Computed values

CsCdAlF<sub>6</sub> in Imma by r²SCAN => zz component of the Cs electric-field-gradient tensor in its principal axis system -1.40 ×10²¹ V/m², EFG asymmetry parameter η at the Cs site 0.93, absolute value of eQV_zz/h at the cesium nucleus 0.116 MHz, highest ν<sub>NQR</sub>(Cs) 0.023 MHz, zz component of the Cd electric-field-gradient tensor in its principal axis system 6.90 ×10²¹ V/m², EFG asymmetry parameter η at the Cd site 0.89
Fm-3m Cu(100) deposited on Fm-3m SrO(100) by r²SCAN+rVV10 => minimum interfacial distance 2.25 angstrom, interfacial dipole shift 2.95 eV
LiRhSi<sub>2</sub> in P2<sub>1</sub>/m, on the lattice of MgRhSi2 by HSE => theoretical bandgap 0.00 eV
LuOsB<sub>4</sub> in Pbam by r²SCAN => elastic constant C<sub>11</sub> 524 GPa, elastic constant C<sub>12</sub> 131 GPa, elastic constant C<sub>13</sub> 121 GPa, elastic constant C<sub>22</sub> 523 GPa, elastic constant C<sub>23</sub> 121 GPa, elastic constant C<sub>33</sub> 476 GPa